First-principles data

r2SCAN predicts that In6P5N in C222 has a volume of the conventional unit cell of 570.0 Å³ and a number of atoms in the cell of 24.
SevenNet-l3i5+D3(BJ) (machine-learned potential) gives AlGa2N3 in P3m1 a unit-cell volume of 133.5 Å³, a number of atoms in the cell of 12 and a volume per atom of 11.12 Å³.
r2SCAN predicts that Eu2H2BrCl in P4mm has a volume of the conventional unit cell of 118.7 Å³, a number of formula units Z of 1 and a volume per atom of 19.78 Å³.
r2SCAN predicts that MnAu5 in Amm2 has a volume of the unit cell of 207.1 Å³ and a number of formula units Z of 2.